the SrTiO3/AgTaO3 heterojunction, coherently strained to (001)-oriented AgTaO3 was studied in a dielectric-dependent hybrid + spin-orbit coupling, where its valence band offset of SrTiO3 with respect to AgTaO3 equals -0.270 eV, its theoretical bandgap of SrTiO3 equals 3.437 eV and its theoretical bandgap of AgTaO3 equals 3.324 eV.
Within QSGW, red bronze KMo3O9 [C2/m] (on the r2SCAN structure) is found to have a theoretical band gap Eg of 1.63 eV.
Within HSE06 with independent particles, Sr2AmTiO6 (strontium americium titanium oxide) [#123] is found to have an electronic dielectric constant ε∞ (HSE06, IPA) of 4.38 and an absorption coefficient α at λ = 193 nm from the HSE06 band structure of 62.16 per μm.
Within DFT-r2SCAN, cubic BaSnO3 is found to have a net magnetic moment μ of 0.00 μB/atom.
Within r2SCAN+rVV10, RbHgScTe3 (rubidium mercury scandium telluride) [#63] is found to have an avg. Bader vol. (Rb) of 28.8 Å³, an avg. Bader vol. (Hg) of 25.7 Å³, an avg. Bader vol. (Sc) of 12.3 Å³ and an avg. Bader vol. (Te) of 43.8 Å³.
BeB2CN4 [#121] was studied in DFT-HSE06, where its heat of formation equals -0.86 eV per atom.
Within r2SCAN+rVV10, Pd2AuF6 (palladium gold fluoride) [#12] is found to have a CBM effective mass of 8.10 m_e.
Gd2YMg3RhIr2 [#38] was studied in DFT-r2SCAN, where its mean atomic volume equals 20.6 Å3/atom.
Within DFT-r2SCAN, Sc2Co3Ga9 [C2/c] is found to have an electronic DOS at the Fermi energy of 0.39 per eV per atom.
A S_N center in Y2(CN2)3 [#12] (site 4i at 0.01 0 0.24, in equilibrium with the phases into which the crystal would decompose) was studied in r2SCAN with HSE06 band edges, where its defect formation energy E^f for a mid-gap Fermi level equals 3.27 eV.
WOBr3 [C2/m] (-1% uniaxial strain along [100]) was studied in rVV10, where its density of states within about 0.2 eV of the Fermi energy equals 0.971 states/eV per atom.
LaPdMnGe2 (lanthanum palladium manganese germanide) [#119] was studied in DFT-PBEsol, where its net magnetic moment μ equals 0.73 μB/atom.
Cu14Hg6CdIn13BS35 [#1] was studied in r2SCANh, where its theoretical band gap Eg equals 0.76 eV.
Within r2SCAN+rVV10 with HSE06 band edges, LaOBr/MoS2 bilayer is found to have a conduction band offset of LaOBr with respect to MoS2 of 1.80 eV.
BaSrCa2Sb2O [I4mm] (-3.6% biaxial strain in the (001) plane, other dimensions held) was studied in PBEsol0, where its frequency of the lowest Γ-point optical mode (negative values denote imaginary frequencies) equals 67.85 cm⁻¹.
Within DFT-r2SCAN, CsAuI4O12 [#2] is found to have a principal EFG component Vzz at the Cs site of -4.68 ×10²¹ V/m², an asymmetry parameter of the electric field gradient at Cs of 0.57, an unsigned quadrupole coupling constant (QCC) of Cs of 0.389 MHz and a max. NQR freq. (Cs) of 0.080 MHz.
Within DFT-r2SCAN, La2O2(CN2) [#164] is found to have an upper limit of the phonon spectrum of 2190 cm⁻¹, a highest zone-centre LO frequency of 2190 cm⁻¹, a mean vibrational frequency of 417 cm⁻¹, a Debye temperature from the mean phonon frequency of 799 K, a widest phononic band gap of 713 cm⁻¹ and a ZPE of 77.5 meV/atom.
Within optB88-vdW, YSc2AlN4 (yttrium scandium aluminum nitride) [#12] is found to have a theoretical direct gap Eg,dir of 1.270 eV.
delafossite ScCuO2 [#166] (+4.5% biaxial strain in the (0001) plane) was studied in AM05 (remark: doubtful), where its reciprocal of the direction-averaged inverse hole effective mass equals 1.015 m_e.
the C12H12Br3N2Sb(-111) surface [#2] (outermost layer H (out of CH2), subsurface H, a half layer of H, a half layer of H, CH (out of CH2) and C, from the bulk band edges) was studied in r2SCAN+rVV10, where its surface ionization potential (IP) equals 5.45 eV.
K2CdFeO4 (potassium cadmium iron oxide) [#82] was studied in r2SCAN+U shifted to the HSE06 gap, where its n⊥c (λ = 589 nm) equals 2.21 and its refractive index nc at 589 nm equals 1.90.
Within r2SCAN+rVV10, CuCd3Cl8 [C2/m] is found to have a shortest Cu–Cl bond length of 2.29 Å and a shortest Cd–Cl bond length of 2.59 Å.
Within DFT-r2SCAN, WNiPt3 intermetallic [#15] is found to have an ε2^inter(0.5 eV) of 84, an ε2^inter(0.75 eV) of 57, an ε2^inter(1 eV) of 43, an ε2^inter(1.25 eV) of 43, an ε2^inter(1.5 eV) of 43 and an ε2^inter(2 eV) of 37.
LaSbTe [Pnma] was studied in r2SCAN+rVV10, where its density of states effective mass for electrons equals 0.53 m_e, its CB effective density of states at 300 K equals 9.7e+18 cm⁻³, its E_CB2 − E_CB1 equals 0.42 eV, its effective hole mass equals 0.38 m_e, its mdh* equals 0.70 m_e and its VB effective density of states at 300 K equals 1.5e+19 cm⁻³.